Formula; Symmetry; Theory; CIE 1976 lightness; CIELAB a*; CIELAB b* (+ yellow, − blue); C*
SrAg3Si; P4/nmm; r²SCAN; 83; -6; 2; 6